1. tetragonal Mo3 Ta5 in P4/mmm, no. 123: Ziman's formula (on r2SCAN's electron-phonon coupling, with PBEsol's spin-orbit correction) temperature coefficient of the phonon-limited resistivity at 300 K (r2SCAN, with any spin-orbit correction) 0.362 % per K